At the DFT-LDA level, BiInK₂I₄Br₂ (P1) shows a volume of the conventional unit cell of 403.5 Å³ and a number of atoms in the cell of 10.
At the r²SCAN+rVV10 level, SnTe₃ (Cmcm) shows a volume of the conventional unit cell of 509.1 Å³ and a number of atoms in the cell of 16.
At the optB88-vdW level, GaSnCu₆ (Pmm2) shows a volume of the conventional unit cell (8 atoms) of 113.6 Å³ and a volume per atom of 14.20 Å³.
At the r2SCAN meta-GGA level, InAlAsSb (Pm) shows a volume of the conventional unit cell (8 atoms) of 230.4 Å³.
At the SevenNet-0 (machine-learned potential) level, In₅LiS₄Se₄ (P-42m) shows a volume of the conventional unit cell (Z = 1) of 391.9 Å³.
According to rVV10, CoTaTe₅ (Cmcm) has a volume of the conventional unit cell of 760.6 Å³ and a number of atoms in the cell of 28.
At the DFT (PBEsol) level, C15 Co₂Zr (Fd-3m) shows a volume of the conventional unit cell of 314.8 Å³ and a number of formula units Z of 8.
According to r²SCAN+rVV10, Fr2HfSe3 (Cmcm) has a volume of the conventional unit cell of 906.5 Å³ and a number of atoms in the cell of 24.
At the r²SCAN+U level, Cr8O21 (P-1) shows a volume of the conventional unit cell (Z = 1) of 406.0 Å³ and a volume per atom of 14.00 Å³.
According to GFN1-xTB (tight binding), ordered Si₀.₇₅Ge₀.₂₅ (P3m1) has a volume of the conventional unit cell (4 atoms) of 90.24 Å³.
According to r2SCAN meta-GGA, GaPd₃ (Pm-3m) has a volume of the conventional unit cell of 58.63 Å³, a number of formula units Z of 1 and a volume per atom of 14.66 Å³.
At the r2SCAN meta-GGA level, MnCaGe₂O₆ (C2/c) shows a volume of the conventional unit cell of 495.2 Å³, a number of atoms in the cell of 40 and a volume per atom of 12.38 Å³.